Calculations on LaY₄ScO₉ (space group Cm) with HSE06 yield a calculated band gap of 5.32 eV.
Calculations on Zr3NiIr2ZnAl2 (space group Amm2) with r²SCAN yield an elastic constant (C44) of 70.8 GPa, an elastic constant (C55) of 96.0 GPa and an elastic constant (C66) of 94.6 GPa.
Calculations on Zn4SiAs4 (space group P-43m) with a search for other structures (HSE06, from learned potentials' guesses) yield a height above the crystal of the lowest other structure that a search finds of -151 meV per atom.
With r²SCAN+rVV10, we obtain for Ba₂CuAsP (space group Pmmn) a permittivity at 633 nm (ε1) of 6.3 and a permittivity at 633 nm (ε2) of 6.1.